First-principles data

| formula | symmetry | method | result |
|---|---|---|---|
| Al₅N₄As | No. 44 | HSE | volume of the unit cell 241.7 Å³; number of atoms in the cell 20; volume per atom 12.09 Å³ |
| TiBiO₃ | No. 99 | rev-vdW-DF2 | volume of the unit cell (5 atoms) 64.62 Å³ |
| Cs₃AsO₂S₂ | No. 44 | r²SCAN | cell volume (Z = 2) 514.3 Å³; volume per atom 32.14 Å³ |
| ordered Ag₂PtIn₀.₅Al₀.₅ | No. 187 | LDA | volume of the unit cell (8 atoms) 138.5 Å³ |
| La₂O₂Se (lanthanum oxyselenide) | No. 164 | PET-OMat-S (machine-learned potential) | cell volume 104.6 Å³; number of formula units Z 1 |
| MgKAs | No. 129 | AM05 | cell volume V (6 atoms) 161.5 Å³; volume per atom 26.91 Å³ |
| VZrHfSe₆ | No. 156 | GGA-PBEsol | cell volume V (9 atoms) 199.6 Å³ |
| BaAs₈ | No. 2 | r²SCAN | unit cell volume 484.7 Å³; number of atoms in the cell 18 |